DFT results

When tetragonal Ca4FeN2NiPt2 (I4/mmm, #139) (biaxial ε_∥ = +1.6%, (001) plane) is calculated with LDA, the N(E) within ~0.2 eV of E_F is 0.478 states/eV per atom, the DOS spin polarization near E_F is -32.03 % and the largest atomic spin magnetic moment is 1.578 Bohr magnetons.
When monoclinic gallium antimonide (P2/m, #10) (using the GaBi cell parameters) is calculated with PBEsol, the N(E) within ~0.2 eV of E_F is 0.493 states/eV per atom and the average v_F is 9.589 10⁵ m/s.
When tetragonal Al2FeRh (P4/mmm, #123) (using the FeCoAl2 cell parameters) is calculated with SCAN+rVV10, the N(E) within ~0.2 eV of E_F is 0.411 states/eV per atom, the average v_F is 4.867 10⁵ m/s, the DOS spin polarization near E_F is -43.13 % and the largest atomic spin magnetic moment is 0.294 Bohr magnetons.
We ran PBEsol on the (110) surface of RhAu2Zn3 (P4/mmm) (6.4 Å film) (remark: doubtful) and found that its N(E) within ~0.2 eV of E_F is 0.317 states/eV per atom.
We ran PBEsol+SOC on tetragonal CoGaMn2 (P4mm, #99) and found that its N(E) within ~0.2 eV of E_F is 0.884 states/eV per atom, its largest atomic spin magnetic moment is 2.925 Bohr magnetons and its largest single-atom μ_orb (magnitude) is 0.046 Bohr magnetons.
We ran r2SCAN on CoPt (I41/amd) and found that its N(E) within ~0.2 eV of E_F is 0.720 states/eV per atom, its average v_F is 4.207 10⁵ m/s, its DOS spin polarization near E_F is -56.96 % and its largest atomic spin magnetic moment is 2.064 Bohr magnetons. Measurements on CoPt (CuAuI type, P4/mmm) find an ordered moment of 1.6 μB (for Co, ordered).
We ran r2SCAN on WMo2Cr (P4/mmm) and found that its N(E) within ~0.2 eV of E_F is 0.526 states/eV per atom, its average v_F is 4.672 10⁵ m/s, its Hill shear modulus is 124.2 GPa, its Young's modulus E in the Hill approximation is 324.9 GPa, its stiffness matrix element C11 is 497.7 GPa and its stiffness matrix element C12 is 165.2 GPa.
When tetragonal Ag2BaGe2 (I4/mmm, #139) (uniaxial strain ∥ [100]: +1.6%) is calculated with MVS, the N(E) within ~0.2 eV of E_F is 0.365 states/eV per atom.
When tetragonal GePrTi (P4/nmm, #129) (under biaxial strain of +2.4% in the (100) plane, other dimensions fixed) is calculated with r2SCAN (remark: doubtful), the N(E) within ~0.2 eV of E_F is 1.173 states/eV per atom and the DOS spin polarization near E_F is 26.77 %.
When epsilon-Ag3Sn (Pmmn, #59) (uniaxial strain ∥ [010]: +1.5%) is calculated with rev-vdW-DF2, the N(E) within ~0.2 eV of E_F is 0.263 states/eV per atom.
We ran HLE17 on tetragonal Ir3PtSc4 (I4/mmm, #139) and found that its N(E) within ~0.2 eV of E_F is 0.429 states/eV per atom.
We ran PBEsol on C54 TiGe2 (Fddd) (-0.5% biaxial strain in the (001) plane) and found that its N(E) within ~0.2 eV of E_F is 0.362 states/eV per atom, its strain energy is 0.615 meV per atom and its average of the two in-plane principal stresses (tension taken as positive) is -1.249 GPa.